First-principles data

r2SCAN+rVV10 with HSE06 band edges gives the point defect N(O) in tin(II) oxide (space group Pmn21) an acceptor level (0/−1) below Ec of 1.86 eV.